DFT results

With r2SCAN+D4, we obtain for GaH3 in P21/c a conventional cell volume (16 atoms) of 227.7 Å³.
Calculations on Si3Ge5 in P-43m with MACE-MPA-0 (machine-learned potential) yield a volume of the unit cell of 176.4 Å³ and a number of formula units Z of 1.
Calculations on PuRbCsBr$_{6}$ in P-31c with r2SCAN+rVV10 yield a volume of the conventional unit cell of 775.1 Å³ and a number of atoms in the cell of 18.
With MACE-MPA-0 (machine-learned potential), we obtain for Ga$_{2}$In$_{3}$As$_{5}$ in I-4m2 a unit cell volume of 547.5 Å³, a number of formula units Z of 2 and a volume per atom of 27.37 Å³.
With GGA-PBE, we obtain for Y$_{2}$LuC$_{6}$ in I4/mmm a unit-cell volume of 244.8 Å³, a number of formula units Z of 2 and a volume per atom of 13.60 Å³.
Calculations on SiC$_{3}$O$_{8}$ in C2 with WC yield a cell volume (24 atoms) of 237.1 Å³ and a volume per atom of 9.879 Å³.
With r²SCAN, we obtain for Ga$_{2}$Ir$_{2}$Sr$_{3}$ in Pbcm a cell volume of 694.4 Å³ and a number of formula units Z of 4.
Calculations on Zn$_{4}$GeTe$_{5}$ in Imm2 with r2SCAN+rVV10 yield a unit cell volume of 595.6 Å³, a number of formula units Z of 2 and a volume per atom of 29.78 Å³.
Calculations on Zn$_{2}$Na$_{2}$O$_{3}$ in P4$_{1}$2$_{1}$2 with r²SCAN yield a cell volume of 360.4 Å³, a number of atoms in the cell of 28 and a volume per atom of 12.87 Å³.
Calculations on Si$_{5}$C$_{3}$Ge$_{2}$ in P3m1 with GGA-PBEsol yield a unit cell volume of 135.6 Å³ and a number of formula units Z of 1.
With r2SCAN+rVV10, we obtain for CS$_{2}$ in P6$_{3}$/mmc a volume of the conventional unit cell of 82.70 Å³ and a number of formula units Z of 2.
Calculations on 1T-HfSe2 in P-3m1 with r2SCAN+rVV10 yield a unit cell volume (3 atoms) of 75.68 Å³ and a volume per atom of 25.23 Å³.
Calculations on Al$_{3}$BP$_{4}$ in R3m with r²SCAN yield a volume of the unit cell (hexagonal axes) of 441.8 Å³ and a number of atoms in the cell of 24.
Calculations on ZnRa$_{2}$P$_{2}$ in Ibam with r2SCAN+rVV10 yield a cell volume of 604.6 Å³ and a number of formula units Z of 4.
Calculations on AgInTe2 in I-42d with GGA-PBEsol yield a cell volume V (16 atoms) of 528.0 Å³ and a volume per atom of 33.00 Å³.
Calculations on AlAg$_{3}$La$_{2}$ in Cm with GGA-PBEsol yield a volume of the conventional unit cell of 277.7 Å³ and a number of atoms in the cell of 12.
With r²SCAN, we obtain for cubic TiPbO$_{3}$ a volume of the unit cell (Z = 1) of 60.92 Å³ and a volume per atom of 12.18 Å³.
With r²SCAN, we obtain for MoTi$_{2}$C$_{2}$ in P-6m2 a conventional cell volume of 121.7 Å³, a number of formula units Z of 2 and a volume per atom of 12.17 Å³.
Calculations on LiVF3 in R3c with r2SCAN+U yield a cell volume (hexagonal axes, Z = 6) of 326.4 Å³ and a volume per atom of 10.88 Å³.
Calculations on GaZnNi in P4$_{2}$/mmc with SCAN yield a unit cell volume (Z = 2) of 86.74 Å³.
With r2SCAN+SOC, we obtain for Nb$_{2}$Zr$_{3}$TiN$_{6}$ in P-6m2 a cell volume V of 133.5 Å³ and a number of atoms in the cell of 12.
Calculations on RhBi$_{7}$Ge$_{8}$Te$_{20}$ in P3m1 with r2SCAN+D4 yield a unit cell volume of 1110 Å³ and a number of formula units Z of 1.
With r2SCAN+U, we obtain for La2MnNbO6 in P21/c a volume of the conventional unit cell (20 atoms) of 267.0 Å³.
Calculations on ZnPt$_{6}$Sb in Fm-3m with HSE06 yield a cell volume V of 496.7 Å³ and a number of formula units Z of 4.